First-principles data

Task: estimate the r2SCAN result for Rb$_2$UO$_4$ [No. 139] (absolute temperature 300 K).
Answer: frequency ω at which the normalized cumulative κ$_L$ of 100 nm grains reaches 50% 82 cm-1 and frequency ω at which the normalized cumulative κ$_L$ of 100 nm grains reaches 90% 412 cm-1